Computed values

With r²SCAN+U, we obtain for tetragonal BiCoSbO6 (space group No. 102) an rms displacement of O along c at 298 K of 0.067 Å and a u_rms of O perpendicular to c at 298 K of 0.088 Å.
Calculations on MnPt3O6 (space group Cmmm) with r²SCAN+U yield an RMS atomic displacement (O, a axis, 298 K) of 0.066 Å, an rms displacement u_rms of O along [010] at T = 298 K of 0.066 Å and an rms displacement of O along c at 298 K of 0.070 Å.
Calculations on monoclinic Y2NiPdO6 (space group No. 14) with r²SCAN+U yield an RMS atomic displacement (Pd, a axis, 298 K) of 0.054 Å, an rms displacement u_rms of Pd along [010] at T = 298 K of 0.051 Å, an rms displacement of Pd along c at 298 K of 0.053 Å, an RMS atomic displacement (O, a axis, 298 K) of 0.077 Å, an rms displacement u_rms of O along [010] at T = 298 K of 0.074 Å and an rms displacement of O along c at 298 K of 0.079 Å.
Calculations on rhombohedral BaCu2Ga (space group No. 166) with r²SCAN yield an rms displacement of Ba along c at 298 K of 0.120 Å, a u_rms of Ba perpendicular to c at 298 K of 0.136 Å, an rms displacement of Cu along c at 298 K of 0.129 Å, a u_rms of Cu perpendicular to c at 298 K of 0.094 Å, an rms displacement of Ga along c at 298 K of 0.173 Å and a u_rms of Ga perpendicular to c at 298 K of 0.087 Å.
With r²SCAN, we obtain for β-Hf2O(PO4)2 an RMS atomic displacement (Hf, a axis, 298 K) of 0.059 Å, an rms displacement u_rms of Hf along [010] at T = 298 K of 0.052 Å, an rms displacement of Hf along c at 298 K of 0.057 Å, an RMS atomic displacement (P, a axis, 298 K) of 0.063 Å, an rms displacement u_rms of P along [010] at T = 298 K of 0.056 Å and an rms displacement of P along c at 298 K of 0.054 Å.
With r²SCAN+U, we obtain for rhombohedral Mn2FeCr3O8 (space group No. 166) an rms displacement of O along c at 298 K of 0.071 Å and a u_rms of O perpendicular to c at 298 K of 0.070 Å.
With r²SCAN, we obtain for orthorhombic CrSi2 (space group No. 70) an RMS atomic displacement (Cr, a axis, 298 K) of 0.047 Å, an rms displacement u_rms of Cr along [010] at T = 298 K of 0.051 Å, an rms displacement of Cr along c at 298 K of 0.050 Å, an RMS atomic displacement (Si, a axis, 298 K) of 0.057 Å, an rms displacement u_rms of Si along [010] at T = 298 K of 0.064 Å and an rms displacement of Si along c at 298 K of 0.060 Å.
Calculations on monoclinic LaPN2 (space group No. 15) with r²SCAN yield an RMS atomic displacement (N, a axis, 298 K) of 0.093 Å, an rms displacement u_rms of N along [010] at T = 298 K of 0.109 Å and an rms displacement of N along c at 298 K of 0.087 Å.